With r²SCAN, we obtain for tetragonal Rh3Mg (space group I4/mmm, tetragonal) an energy above hull (E_hull) of 37 meV per atom, a cohesive energy per atom of 4.74 eV per atom, a density of states at the Fermi level of 0.71 per eV per atom, a γ_band of 6.64 mJ/(mol K²) and a density ρ of 9.77 g/cm³. With r²SCAN+rVV10, we obtain for TiS3 (space group P21/m) a vibrational entropy S_vib at T = 50 K of 6.0 J/(mol K), a vibrational entropy S_vib at T = 100 K of 24.8 J/(mol K), a vibrational entropy S_vib at T = 200 K of 66.0 J/(mol K), a vibrational entropy S_vib at T = 298 K of 98.4 J/(mol K), a vibrational entropy S_vib at T = 600 K of 162.8 J/(mol K) and a vibrational entropy S_vib at T = 1000 K of 212.4 J/(mol K). With r²SCAN, we obtain for tetragonal Al2CoV (space group P4/mmm, tetragonal) a cohesive energy per atom of 4.54 eV per atom, a density of states at the Fermi level of 0.39 per eV per atom, a γ_band of 3.64 mJ/(mol K²) and a density ρ of 5.35 g/cm³. Calculations on cubic AlNbTaTi (space group F-43m, cubic) with PBEsol yield a lowest ω_opt(Γ) (< 0 if imaginary) of 138.3 cm^-1, an average linear CTE at room temperature of 7.004 10⁻⁶/K, a Grüneisen coefficient at a temperature of 300 K of 1.449, an isobaric heat capacity at room temperature of 95.48 J/(mol K) and an entropy S at T = 298.15 K of 126.40 J/(mol K). With PBEsol+DMFT, we obtain for hexagonal Al3NiY3Ge2 (space group P-62m, hexagonal) an electronic specific-heat coefficient γ of 9.477 mJ/(mol K²). With r²SCAN, we obtain for orthorhombic Ag2MgSr6 (space group Immm, orthorhombic) an energy above hull (E_hull) of 17 meV per atom, a cohesive energy per atom of 2.16 eV per atom, a density of states at the Fermi level of 0.85 per eV per atom, a γ_band of 18.18 mJ/(mol K²) and a density ρ of 3.52 g/cm³. With PBEsol+DMFT, we obtain for monoclinic RuIrO4 (space group P21/c, monoclinic) an electronic specific-heat coefficient γ of 14.094 mJ/(mol K²). Calculations on tetragonal PtIr3Sr2Si4 (space group P-4m2, tetragonal) with r²SCAN yield an energy above hull (E_hull) of 98 meV per atom, a cohesive energy per atom of 5.80 eV per atom, a density of states at the Fermi level of 0.53 per eV per atom, a γ_band of 12.5 mJ/(mol K²), a density ρ of 9.93 g/cm³ and a formation energy with SOC of -0.862 eV per atom.